formula; symmetry; method; result
TmFe2Ge2; I4/mmm; DFT-r2SCAN; "site moments without 4f moments (Fe) 2.74 μB; site moments without 4f moments (Ge) -0.05 μB"
PrRh3B; #221; DFT-r2SCAN; site moments without 4f moments (Rh) 0.22 μB